Simulation summary

In3AlSe4 (I-42m) by DFT-PBEsol -> cell volume V 409.9 Å³, number of formula units Z 2, volume per atom 25.62 Å³